## CTiO4 (space group F-43m, #216)
DFT (PBEsol) results
ε(0): 7.8

## SrCaICl3 (space group P2_1, #4)
r²SCAN+rVV10 results
ε(0): 9.7

## ZnGeClF3 (space group Pmn2_1, #31)
r²SCAN+D4 results
ε(0): 18.6

## Ga5ScN6 (space group R3)
DFT (PBEsol) results
ε(0): 11.3

## rock-salt burnt lime (space group Fm-3m, #225)
DFT (PBE) results
ε(0): 16.3
experiment: static permittivity 12 (NaCl type)

## CaO2 (calcium dioxide) (space group C2/c, #15)
hybrid DFT (HSE06) results
ε(0): 8.4

## zinc-blende beryllium telluride, +2.25% (001) biaxial strain
DFT (PBEsol) results
ε(0): 8.7

## SnSi4C5 (space group Imm2, #44), (001) plane strained biaxially by +1%, remaining dimensions unchanged
DFT (PBEsol) results
remark: doubtful
ε(0): 11.4

## BaHgI2 (space group Fm-3m)
r²SCAN+rVV10 results
ε(0): 14.9

## TaO(PO4) (space group P41)
DFT (r2SCAN) results
ε(0): 22.8

## Li3AlF6 (lithium aluminum hexafluoride) (space group R-3c, #167)
r²SCAN+rVV10 results
ε(0): 4.6

## defect chalcopyrite zinc gallium telluride
r²SCAN+rVV10 results
ε(0): 11.6